{"formula": "CsKNa2Te2", "sg": "I-4m2, No. 119", "xc": "GGA-PBEsol", "volume of the unit cell [Å³]": 1762, "number of atoms in the cell": 48}
{"formula": "Rb2NiTe2", "sg": "Immm, No. 71", "xc": "AM05", "volume of the unit cell (Z = 2) [Å³]": 335.5}
{"formula": "Pd3Se8", "sg": "R-3, No. 148", "xc": "r2SCAN+rVV10", "cell volume V (hexagonal axes, 33 atoms) [Å³]": 695.6, "volume per atom [Å³]": 21.08}
{"formula": "Rb2ZnGeSe4", "sg": "I-42m", "xc": "r2SCAN+rVV10", "conventional cell volume (Z = 2) [Å³]": 440.6}
{"formula": "Fr2SiCl6", "sg": "Fm-3m, No. 225", "xc": "r2SCAN+rVV10", "cell volume (36 atoms) [Å³]": 1084, "volume per atom [Å³]": 30.11}
{"formula": "A15 Ti3Au", "xc": "LAK", "unit cell volume [Å³]": 136.1, "number of formula units Z": 2}
{"formula": "YHfSb", "sg": "P4/nmm, No. 129", "xc": "DFT-LDA", "cell volume (Z = 2) [Å³]": 141.6}
{"formula": "TlMgF3", "sg": "Pm-3m", "xc": "r2SCAN+rVV10", "unit cell volume [Å³]": 66.85, "number of atoms in the cell": 5}
{"formula": "Hf2CoCuSn2", "sg": "P3m1, No. 156", "xc": "r²SCAN", "unit cell volume (6 atoms) [Å³]": 109.4}
{"formula": "TaNbCN", "sg": "Pmm2, No. 25", "xc": "SCAN", "unit cell volume [Å³]": 89.27, "number of atoms in the cell": 8}
{"formula": "GeBiSbTe4", "sg": "I-4m2", "xc": "GGA-PBE", "cell volume [Å³]": 466.2, "number of formula units Z": 2, "volume per atom [Å³]": 33.30}
{"formula": "BiIrS3", "sg": "Pnma", "xc": "r2SCAN+rVV10", "conventional cell volume (Z = 4) [Å³]": 400.0}
{"formula": "Ag2HgGeTe2S2", "sg": "C2, No. 5", "xc": "r²SCAN", "volume of the conventional unit cell [Å³]": 440.0, "number of formula units Z": 2}
{"formula": "NaPrS2", "sg": "R-3m, No. 166", "xc": "MACE-MPA-0 (machine-learned potential)", "conventional cell volume (hexagonal axes, 12 atoms) [Å³]": 304.6}
{"formula": "IrPTe", "sg": "Pbca, No. 61", "xc": "r²SCAN", "unit-cell volume [Å³]": 454.7, "number of atoms in the cell": 24}
{"formula": "YNi2SiP", "sg": "Fmm2, No. 42", "xc": "r²SCAN", "volume of the conventional unit cell [Å³]": 285.9, "number of formula units Z": 4, "volume per atom [Å³]": 14.30}
{"formula": "nickel orthotellurate", "sg": "R3, No. 146", "xc": "GGA-PBEsol", "unit cell volume (hexagonal axes, 30 atoms) [Å³]": 305.8, "volume per atom [Å³]": 10.19}
{"formula": "AlSi6", "sg": "R-3m, No. 166", "xc": "r²SCAN", "cell volume (hexagonal axes) [Å³]": 450.9, "number of formula units Z": 3}
{"formula": "NiPdCu4Si2", "sg": "Cmmm, No. 65", "xc": "GGA-PBEsol", "unit cell volume (16 atoms) [Å³]": 188.3}
{"formula": "YInN2", "sg": "I-42d, No. 122", "xc": "r²SCAN", "conventional cell volume [Å³]": 270.6, "number of formula units Z": 4}
{"formula": "Mg4SnSiO8", "sg": "F-43m, No. 216", "xc": "rSCAN", "unit cell volume [Å³]": 580.2, "number of formula units Z": 4}
{"formula": "ScInN2", "sg": "R-3m, No. 166", "xc": "GGA-PBEsol", "unit-cell volume (hexagonal axes, 12 atoms) [Å³]": 141.8}
{"formula": "InGaN2", "sg": "P-4m2, No. 115", "xc": "PET-OMat-S+D3(BJ) (machine-learned potential)", "volume of the unit cell [Å³]": 54.08, "number of formula units Z": 1}
{"formula": "MgFe2O4", "sg": "Imma", "xc": "r²SCAN", "cell volume (28 atoms) [Å³]": 289.8}